Simulation summary

Within DFT (r2SCAN), SrAg2In4 [Pnma] is found to have a plasma frequency ωp of 4.19 eV, an rms electron group velocity at EF of 7.26 ×10⁵ m/s, a resistivity–mean free path product (ρλ) of 21.5 ×10⁻¹⁶ Ω m², a minimum plasma energy ħω_p of 3.41 eV, a largest intraband plasma frequency of 4.97 eV and a ρ0λ along the best axis of 15.2 ×10⁻¹⁶ Ω m².
SrAu2Ge [Cmcm] was studied in DFT (r2SCAN), where its plasma frequency ωp equals 3.59 eV, its rms electron group velocity at EF equals 5.61 ×10⁵ m/s, its resistivity–mean free path product (ρλ) equals 23.1 ×10⁻¹⁶ Ω m², its minimum plasma energy ħω_p equals 2.67 eV, its largest intraband plasma frequency equals 4.50 eV and its ρ0λ along the best axis equals 16.6 ×10⁻¹⁶ Ω m².
Zr2CoZn [P4/mmm] was studied in DFT (r2SCAN), where its plasma frequency ωp equals 2.79 eV, its rms electron group velocity at EF equals 3.37 ×10⁵ m/s, its resistivity–mean free path product (ρλ) equals 22.8 ×10⁻¹⁶ Ω m², its minimum plasma energy ħω_p equals 2.25 eV, its largest intraband plasma frequency equals 3.03 eV and its ρ0λ along the best axis equals 19.7 ×10⁻¹⁶ Ω m².
Within DFT (r2SCAN), Mg5Rh6Bi [Cmmm] is found to have a plasma frequency ωp of 4.99 eV, an rms electron group velocity at EF of 6.54 ×10⁵ m/s, a resistivity–mean free path product (ρλ) of 13.7 ×10⁻¹⁶ Ω m², a minimum plasma energy ħω_p of 4.95 eV, a largest intraband plasma frequency of 5.01 eV and a ρ0λ along the best axis of 13.3 ×10⁻¹⁶ Ω m².
Zr2AuZn [P4/mmm] was studied in DFT (r2SCAN), where its plasma frequency ωp equals 4.96 eV, its rms electron group velocity at EF equals 4.53 ×10⁵ m/s, its resistivity–mean free path product (ρλ) equals 10.1 ×10⁻¹⁶ Ω m², its minimum plasma energy ħω_p equals 4.55 eV, its largest intraband plasma frequency equals 5.16 eV and its ρ0λ along the best axis equals 9.19 ×10⁻¹⁶ Ω m².
Within DFT (r2SCAN), TiPd3Cu [Cmcm] is found to have a plasma frequency ωp of 3.77 eV, an rms electron group velocity at EF of 4.37 ×10⁵ m/s, a resistivity–mean free path product (ρλ) of 16.0 ×10⁻¹⁶ Ω m², a minimum plasma energy ħω_p of 2.92 eV, a largest intraband plasma frequency of 4.20 eV and a ρ0λ along the best axis of 13.5 ×10⁻¹⁶ Ω m².
Within DFT (r2SCAN), TaPd6Ga [P4/mmm] is found to have a plasma frequency ωp of 2.48 eV, an rms electron group velocity at EF of 5.06 ×10⁵ m/s, a resistivity–mean free path product (ρλ) of 43.8 ×10⁻¹⁶ Ω m², a minimum plasma energy ħω_p of 2.39 eV, a largest intraband plasma frequency of 2.53 eV and a ρ0λ along the best axis of 43.0 ×10⁻¹⁶ Ω m².
Mg7Ag5In [Imm2] was studied in DFT (r2SCAN), where its plasma frequency ωp equals 4.27 eV, its rms electron group velocity at EF equals 7.65 ×10⁵ m/s, its resistivity–mean free path product (ρλ) equals 22.3 ×10⁻¹⁶ Ω m², its minimum plasma energy ħω_p equals 3.96 eV, its largest intraband plasma frequency equals 4.65 eV and its ρ0λ along the best axis equals 19.3 ×10⁻¹⁶ Ω m².